Simulation summary

Task: estimate the r2SCAN result for Ag2 F7 Sn1 in C2/c.
Answer: net spin moment 0.10 μB per atom

Q: What does r2SCAN give for C4 Pt1 Sc3 in Immm?
A: The reflectance at 450 nm is 38 %, the reflectance at 550 nm is 44 %, the reflectance at 633 nm is 40 % and the reflectance at 650 nm is 40 %.

Q: What does HSE06+SOC give for free carriers (electrons) in La3 O6 Y1 in Ia-3?
A: The (PF/τ)_max (300 K) is 3.2 ×10¹⁰ W/(m K² s), the (PF/τ)_max (600 K) is 8.4 ×10¹⁰ W/(m K² s) and the (PF/τ)_max (900 K) is 14 ×10¹⁰ W/(m K² s).

Q: What does r2SCAN give for the P_Si–C_N complex in sinoite (Si2N2O)?
A: The (0/1+) charge transition level above the VBM is 0.83 eV and the (2-/0) charge transition level above the VBM is 4.95 eV.

Task: estimate the r2SCAN+rVV10 result for glassy GeSbSe (atomic ratio Ge:Sb:Se = 29:38:33) (remark: a learned potential made the glass).
Answer: harmonic heat capacity at 500 K 0.263 J/g·K and harmonic heat capacity at 600 K 0.264 J/g·K

Task: estimate the r2SCAN result for Al18 Mg3 Ti2 in Fd-3m.
Answer: mean net atomic charge of Mg from Bader analysis 1.51 e, mean net atomic charge of Ti from Bader analysis 0.75 e and mean net atomic charge of Al from Bader analysis -0.34 e

Task: estimate the r2SCAN+rVV10 result for NiIn2Te4 in P1.
Answer: Ni–Te nearest-neighbor distance 2.54 angstrom and In–Te nearest-neighbor distance 2.80 angstrom

Q: What does r2SCAN give for Pt_Co at the B-type CoSi2(111)/Si(111) interface (1.95×10¹⁴ atoms/cm²) (remark: an idealized interface; this method failed its lab check)?
A: The ΔφBn, doped minus clean interface is -0.11 eV.

Task: estimate the HSE06 result for a Ta_Mg center in corundum-type Mg4Ta2O9 (crystallographic site 4d, x/a = 1/3, y/b = 2/3, z/c = 0.31).
Answer: (2+/3+) charge transition level above the VBM 4.11 eV, (2+/3+) charge transition level below the CBM 1.93 eV, (1+/2+) charge transition level above the VBM 4.21 eV, (1+/2+) charge transition level below the CBM 1.83 eV, (0/1+) charge transition level above the VBM 5.01 eV and (0/1+) charge transition level below the CBM 1.03 eV

Task: estimate the r2SCAN result for Gd2 Ge2 O7 in P1.
Answer: Gd 5d orbital occupancy per atom 1.1, occupied Gd 5d band centre relative to the VBM -2.62 eV, Gd 4f orbital occupancy per atom 7.1, occupied Gd 4f band centre relative to the VBM -2.32 eV, Ge 4s orbital occupancy per atom 0.6 and occupied Ge 4s band centre relative to the VBM -6.73 eV

Q: What does PBEsol give for Au2 Cu2 Sr1 Y1 in P-3m1 (remark: without LO-TO splitting)?
A: The top zone-centre optical mode is 180 cm^-1.

Task: estimate the r2SCAN result for NiAu in R-3m (on the lattice of PdAu) (remark: doubtful).
Answer: net spin moment 0.35 μB per atom